Simulation summary

[r²SCAN+rVV10] triclinic C5H10N7NaO2 (P-1), (101) facet, outermost layer H (out of NaH), subsurface O (out of H2O), 2 H (out of H2O), N, CN, Na (out of NaH) and N: calculated gap at face = 5.09 eV
[DFT (r2SCAN)] tetragonal strontium silver vanadium oxide SrAg2V4O12 (P4/nbm), (111) facet, outermost layer 2 O (out of 3 O), subsurface a half layer of Ag, 2 O, O (out of 3 O) and 4 V: calculated gap at face = 2.00 eV
[r²SCAN+rVV10] orthorhombic barium hydroxide iodide (Pnma), (101) facet, outermost layer I, subsurface H: calculated gap at face = 4.17 eV
[r²SCAN+rVV10] monoclinic C4H4N4O2Zn (P21/c), (11-1) facet, outermost layer a half layer of O2H2, subsurface N: calculated gap at face = 4.62 eV
[DFT (r2SCAN)] hexagonal sodium calcium indium phosphide Na3Ca3InP4 (P63mc), (11-20) facet, outermost layer Na (out of NaCa), subsurface P, Ca (out of NaCa) and NaCaInP2: calculated gap at face = 1.30 eV
[DFT (r2SCAN)] alpha-gallia (R-3c), (0001) facet, outermost layer Ga, subsurface 3 O: calculated gap at face = 3.55 eV
[DFT (r2SCAN)] trigonal barium zinc vanadium oxide BaZn2V2O8 (P-3), (0001) facet, outermost layer a half layer of Ba, subsurface 3 O: calculated gap at face = 3.85 eV
[DFT (r2SCAN)] BaCu4S3 (Cmcm), (010) surface, ending in Ba over 2 S: calculated gap at face = 0.01 eV